First-principles data

According to r2SCAN meta-GGA, Zn3GeTe2F6 (space group C2, No. 5) has a highest polar LO phonon frequency of 663 1/cm. According to r²SCAN and r²SCAN+rVV10, 1T-SnS2 has a highest polar LO phonon frequency of 359 1/cm. According to r²SCAN and r²SCAN+rVV10, MgCd2ZnSe4 (space group I-4) has a highest polar LO phonon frequency of 313 1/cm. At the r²SCAN and r²SCAN+rVV10 level, BiO(IO3) (space group Pca21) shows a highest polar LO phonon frequency of 776 1/cm. At the r2SCAN meta-GGA level, scheelite-type LuVO4 (space group I4_1/a, No. 88) shows a highest polar LO phonon frequency of 915 1/cm. According to r2SCAN meta-GGA, Mg4Se3S (space group Pm-3m, No. 221) has a highest polar LO phonon frequency of 338 1/cm. According to r²SCAN and HSE06, Na4IrO4 (space group I4/m, No. 87) has a highest polar LO phonon frequency of 697 1/cm. According to r2SCAN meta-GGA, cubic double perovskite Sr2AlNbO6 has a highest polar LO phonon frequency of 782 1/cm.